Calculated properties

With r2SCAN+rVV10, we obtain for K4BrCl3 (space group Cmmm) a number of 3p electrons per potassium atom in filled states of 6.0, a barycentre of the filled part of the K 3p band referenced to the valence band edge E_v of -11.18 eV, a number of 4p electrons per bromine atom in filled states of 5.8, a barycentre of the filled part of the Br 4p band referenced to the valence band edge E_v of -0.36 eV, a number of 3p electrons per chlorine atom in filled states of 5.8 and a barycentre of the filled part of the Cl 3p band referenced to the valence band edge E_v of -0.78 eV.
With r2SCAN meta-GGA, we obtain for HfTa(AsO4)3 (space group R3c) an n-type DOS effective mass of 3.5 m_0, an effective DOS N_c (T = 300 K) of 1.7e+20 cm⁻³, a spacing of the two lowest CBs of 0.08 eV, a hole mass of 7.0 m_0, a valence band DOS mass of 12 m_0 and an effective DOS N_v (T = 300 K) of 1.1e+21 cm⁻³.